First-principles data

Calculations on AsKPRbZn2 in P3m1 with r2SCAN+rVV10 yield a mean Bader charge (Rb) of 0.75 e, a mean Bader charge (K) of 0.76 e, a mean Bader charge (Zn) of 0.40 e, a mean Bader charge (As) of -1.11 e and a mean Bader charge (P) of -1.21 e. With HSE06+BSE, we obtain for magnesium aluminium oxide spinel (-0.5% biaxial strain parallel to (110)) a refractive index at 589 nm with excitons of 1.806. In the lab, unstrained MgAl2O4 (Fd-3m) shows a refractive index of 1.72 (mean index). Calculations on a neutral Cu vacancy (next to 8 Al and 3 Pt) in PtNiCu2Al6 in P3m1 (30-atom cell, from the pure elements) with HSE06 (remark: doubtful: it includes the strain energy of another functional's geometry) yield a defect formation energy of 0.75 eV. With r2SCAN with hybrid band edges, we obtain for amorphous Si0.7Y0.3O1.85 on InAlAs2 (remark: a learned potential made the glass; this method failed its lab check) an electron barrier of 2.525 eV and a hole barrier of 3.926 eV.